Calculated properties

| crystal | space group | case | theory | result |
|---|---|---|---|---|
| In$_{3}$GaP$_{2}$Sb$_{2}$ | C2, #5 | +1% biaxial strain in the (100) plane | MN15 | calculated smallest direct gap 1.635 eV |
| Ba$_{4}$La$_{2}$Cu$_{2}$O$_{9}$ | P$\bar{4}$n2, #118 | - | r2SCAN | net magnetic moment 0.00 μB/atom |
| Sr$_{2}$OI$_{2}$ | Ibam, #72 | conduction electrons | r2SCAN+SOC | highest power factor over relaxation time (300 K) 3.2 ×10¹⁰ W/(m K² s); highest power factor over relaxation time (600 K) 10 ×10¹⁰ W/(m K² s); highest power factor over relaxation time (900 K) 19 ×10¹⁰ W/(m K² s) |
| CaIn2SnO6 | R3 | - | HSE06 | calculated least direct gap 3.42 eV; calculated band gap with spin-orbit coupling 3.35 eV; calculated least direct gap with spin-orbit coupling 3.42 eV |
| NiO(OH) | Cm | - | r2SCAN+U | shear modulus 51 GPa; Young's modulus 133 GPa |
| La4YSb5 | I4/m | - | r2SCAN+rVV10 | bulk modulus 59 GPa |
| Ba$_{2}$Fe$_{3}$O$_{8}$ | P$\bar{1}$, #2 | at 600 K | r2SCAN+U | frequency below which heat is carried in 100 nm grains (50%) 59 cm-1; frequency below which heat is carried in 100 nm grains (90%) 461 cm-1 |
| Sr$_{2}$K$_{2}$AsPO$_{8}$ | Amm2, #38 | - | MACE-MPA-0 (machine-learned potential) | lowest optical phonon at the zone centre (negative if imaginary) 50.48 cm⁻¹ |
| ScMn$_{6}$Ga$_{6}$ | Imm2, #44 | - | r2SCAN | mean Bader basin volume (Sc) 11.9 Å³; mean Bader basin volume (Mn) 13.4 Å³; mean Bader basin volume (Ga) 17.6 Å³ |
| Tm$_{10}$S$_{19}$ | P4$_{2}$/n, #86 | - | r2SCAN | bulk over shear modulus 1.75; longitudinal sound speed 4.97 km/s; transverse sound speed 2.83 km/s; mean sound speed 3.15 km/s; Debye temperature 348 K; minimum lattice thermal conductivity 0.82 W/(m K) |
| Cu$_{9}$Ag | P4/mmm, #123 | - | r2SCAN | nearest neighbours (Cu–Cu) 2.51 Å; nearest neighbours (Ag–Ag) 2.61 Å |
| Sr$_{8}$Rh$_{3}$Ag$_{2}$ | Cmmm, #65 | - | r2SCAN | states at the Fermi level 0.41 per eV per atom |
| V$_{3}$Fe$_{5}$ | Cmmm, #65 | - | r2SCAN | bulk modulus 143 GPa |
| Ra$_{3}$Mo$_{2}$O$_{9}$ | R$\bar{3}$c, #167 | - | r2SCAN | lattice thermal conductivity in its best direction at 300 K by the Boltzmann equation in r2SCAN 1.19 W/(m K) |
| rock-salt MgTe | - | - | r2SCAN | onset of strong absorption (10 per μm) 3.008 eV; reflectance at 589 nm 26.12 %; refractive index at 589 nm 3.090; extinction coefficient at 589 nm 0.000; refractive index at 193 nm 1.704 |
| Cr(C3H6O)2(SCN)2 | P-1 | - | r2SCAN+rVV10 | electron mass (at 5° from c) 2.3 m_e; electron mass (at 20° from a) 6.8 m_e; electron mass (at 19° from the normal to the ac plane) 16 m_e |